r²SCAN+rVV10 run on RbGePo₃ in P1̄ finished: zz component of the Rb electric-field-gradient tensor in its principal axis system = 1.82 ×10²¹ V/m², electric field gradient asymmetry η at the rubidium nucleus = 0.78, absolute value of the nuclear quadrupole coupling constant of rubidium = 5.89 MHz, max. NQR freq. (Rb) = 3.23 MHz, zz component of the Ge electric-field-gradient tensor in its principal axis system = -5.00 ×10²¹ V/m², electric field gradient asymmetry η at the germanium nucleus = 0.79
r²SCAN run on BaCaPtSi3 in Fmmm finished: zz component of the Ba electric-field-gradient tensor in its principal axis system = -6.49 ×10²¹ V/m², electric field gradient asymmetry η at the barium nucleus = 0.93, absolute value of the nuclear quadrupole coupling constant of barium = 37.1 MHz, max. NQR freq. (Ba) = 21.0 MHz, zz component of the Ca electric-field-gradient tensor in its principal axis system = -1.40 ×10²¹ V/m², electric field gradient asymmetry η at the calcium nucleus = 0.35